Within GGA-PBEsol, As2 Ca1 Mg2 in P-3m1 ((0001) in-plane biaxial strain of -0.75%) is found to have a strain perpendicular to the (0001) plane of 0.465 %. 2H-stannic sulfide ((0001) in-plane biaxial strain of +1.6%) was studied in PBE+D3(BJ) (remark: doubtful), where its strain perpendicular to the (0001) plane equals -1.328 %. Within GGA-PBEsol, Be1 Se1 Te1 Zn1 in P3m1 ((0001) in-plane biaxial strain of -0.75%) is found to have a strain perpendicular to the (0001) plane of 0.336 %. Within rev-vdW-DF2, carbon in R-3m ((0001) in-plane biaxial strain of +1.2%) is found to have a strain perpendicular to the (0001) plane of 0.338 %. Mo1 S2 Se2 W1 in P-6m2 ((0001) in-plane biaxial strain of +1.2%) was studied in PBE+D3(BJ), where its strain perpendicular to the (0001) plane equals -0.416 %. Ga1 Ge1 H1 Sr1 in P3m1 ((0001) in-plane biaxial strain of +3%) was studied in GGA-PBEsol, where its strain perpendicular to the (0001) plane equals -1.913 %. Within GGA-PBEsol, Ni6AuCu2Sn3 in P-3m1 (+1% biaxial strain in the (0001) plane) is found to have a strain perpendicular to the (0001) plane of -0.695 %. Ge1 Mg2 O6 Ti1 in R3 ((0001) in-plane biaxial strain of +1.6%) was studied in GGA-PBE, where its strain perpendicular to the (0001) plane equals -0.957 %. Mg2 O3 Zn1 in P-3m1 ((0001) in-plane biaxial strain of -1.6%) was studied in GGA-PBEsol, where its strain perpendicular to the (0001) plane equals 0.859 %. lithium niobite in P63/mmc ((0001) in-plane biaxial strain of +0.75%) was studied in GGA-PBEsol, where its strain perpendicular to the (0001) plane equals -0.255 %. alpha-Ti in P63/mmc (+1.5% biaxial strain in the (0001) plane) was studied in GGA-PBEsol, where its strain perpendicular to the (0001) plane equals -1.265 %. Al1 Ge1 H1 Sr1 in P3m1 ((0001) in-plane biaxial strain of +2%) was studied in GGA-PBEsol, where its strain perpendicular to the (0001) plane equals -1.512 %.